| compound | space group | case | method | electronic heat capacity coefficient γ [mJ/(mol K²)] | expt. |
|---|---|---|---|---|---|
| hexagonal Fe3Ge2Zn | P6/mmm | - | PBEsol+DMFT | 104.64 | - |
| orthorhombic Ba2CuO3 | Immm | +1.5% biaxial strain in the (001) plane, other dimensions held | PBEsol+DMFT | 1.956 | - |
| hexagonal CGaMnNb | P-6m2 | - | PBEsol+DMFT | 23.276 | - |
| monoclinic C3NSi2Ti8 | Cm | - | PBEsol+DMFT | 18.02 | - |
| cubic FeMn3Ru12 | Im-3m | - | PBEsol+DMFT | 106.14 | - |
| Co5Al4 | I4/mmm | -4.5% biaxial strain in the (001) plane | PBEsol+DMFT | 47.682 | - |
| rhombohedral Hf4Mo | R-3m | - | PBEsol+DMFT | 9.730 | - |
| Hf2Nb2Zn | I4/mmm | - | PBEsol+DMFT | 13.585 | - |
| Co10TiAl | Imm2 | - | PBEsol+DMFT | 123.8 | - |
| vanadium aluminum carbide MAX phase (V2AlC) | P63/mmc | - | PBEsol+DMFT | 7.272 | Sommerfeld coefficient = 9.08 mJ/(mol K²) (MAX phase, low-temperature heat capacity) |
| La6FeBi2 | P-62m | - | PBEsol+DMFT | 44.514 | - |
| Co3Pd | - | (0001)-oriented film, about 8 Å thick, with W for the outermost Pd | PBEsol+DMFT | 63.80 | - |
| orthorhombic Al2B2IrMn2 | Cmmm | on the lattice of Mn2CoAl2B2 | PBEsol+DMFT | 19.880 | - |
| trigonal HfNbTe6Zr | P3m1 | - | PBEsol+DMFT | 13.959 | - |
| hexagonal BCo6Pb2 | P-62m | - | PBEsol+DMFT | 129.51 | - |
| hexagonal B4TaV | P6/mmm | - | PBEsol+DMFT | 6.924 | - |
| tetragonal Pd2Sc2Sn | P4/mbm | (100) surface, 7.5 Å film | PBEsol+DMFT | 5.230 | - |
| orthorhombic Ni6TaV2Zn3 | Cmmm | - | PBEsol+DMFT | 23.88 | - |
| Nb2TiMo | Cmm2 | on the lattice of Nb2WMo | PBEsol+DMFT | 14.964 | - |
| cubic AlFeMnW | F-43m | - | PBEsol+DMFT | 1.448 | - |
| Sr2Ni2Si5Ge | Amm2 | - | PBEsol+DMFT | 7.66 | - |
| orthorhombic FeGePb | Ima2 | - | PBEsol+DMFT | 64.89 | - |
| tetragonal C4MoV4 | I4/m | - | PBEsol+DMFT | 12.762 | - |
| orthorhombic AlLa2Ru2 | Immm | - | PBEsol+DMFT | 7.620 | - |